With MACE-MPA-0 (machine-learned potential), we obtain for ScGa2AlO6 (scandium gallium aluminum oxide) in P4/mmm, No. 123 a unit cell volume (10 atoms) of 120.8 Å³ and a volume per atom of 12.08 Å³.
Calculations on BInMg2O5 in Pm, No. 6 with DFT (r2SCAN) yield a volume of the unit cell (Z = 2) of 187.0 Å³.